Calculated properties

ordered Cs0.5K0.5GaH4 (R-3) was studied in r²SCAN, where its formation energy from the elements equals -0.25 eV/atom.

TlNdS2 (R-3m) was studied in r²SCAN+rVV10, where its formation energy from the elements equals -1.68 eV/atom.

Within HSE06, WHfS3Se (P3m1) (remark: doubtful: it includes the strain energy of another functional's geometry) is found to have a formation energy from the elements of -1.00 eV/atom.

Within r²SCAN+U+rVV10, Cs2SrVI6 (Fm-3m) is found to have a formation energy from the elements of -1.51 eV/atom.

KCu3S2 (C2/m) was studied in optB86b-vdW, where its formation energy from the elements equals -0.52 eV/atom.

RuBrF3 (Cmmm) was studied in r²SCAN+rVV10, where its formation energy from the elements equals -1.55 eV/atom.

Within r²SCAN+rVV10, BiAsS3 (Pnma) is found to have a formation energy from the elements of -0.27 eV/atom.

Dy3Co6Sn5 (Immm) was studied in r²SCAN, where its formation energy from the elements equals -0.34 eV/atom.

ordered Sc3PTe1.5Se0.5 (C2/m) was studied in r²SCAN, where its formation energy from the elements equals -1.59 eV/atom.

Within r²SCAN, CaNd63 (Fm-3m) is found to have a formation energy from the elements of 0.02 eV/atom.

Within r²SCAN, LiNp2MoO8 (Cmmm) is found to have a formation energy from the elements of -2.75 eV/atom.

hexagonal close-packed Zr was studied in r²SCAN, where its formation energy from the elements equals 0.01 eV/atom.

Within r²SCAN, Ti6Pb2O (P-3m1) (remark: doubtful: it includes the strain energy of another functional's geometry) is found to have a formation energy from the elements of -0.77 eV/atom.

Rh2Al2Sn (P-3m1) was studied in RPA@r²SCAN, where its formation energy from the elements equals -0.67 eV/atom.

ZrTiVN3 (Imm2) was studied in HSE06, where its formation energy from the elements equals -1.51 eV/atom.

Ba3ZnO4 (R-3c) was studied in r²SCAN, where its formation energy from the elements equals -2.50 eV/atom.